{"compound": "threefold F beside Ti in HfO2 at Δμ(O) = −4.5 eV", "method": "VASP (HSE06 single points, Freysoldt)", "trap depth E_t for the first electron [eV]": 2.46, "relaxation energy (1st e⁻) [eV]": 0.890, "binding energy E_bind [eV]": 0.0344}